Simulation summary

DFT (r2SCAN) predicts that Nb<sub>6</sub>AlSn [No. 200] has an electric field gradient V<sub>zz</sub> at Nb of 11.0 ×10²¹ V/m², an asymmetry parameter of the electric field gradient at Nb of 0.44, an abs(C<sub>Q</sub>) for Nb of 85.3 MHz, a frequency of the uppermost Nb NQR line of 14.0 MHz, an electric field gradient V<sub>zz</sub> at Al of 0.00 ×10²¹ V/m² and an electric field gradient V<sub>zz</sub> at Sn of 0.00 ×10²¹ V/m².

DFT (r2SCAN) gives AcCrO<sub>4</sub>Br [No. 12] an electric field gradient V<sub>zz</sub> at Br of 6.59 ×10²¹ V/m², an asymmetry parameter of the electric field gradient at Br of 0.50, an abs(C<sub>Q</sub>) for Br of 49.2 MHz and a frequency of the uppermost Br NQR line of 25.6 MHz.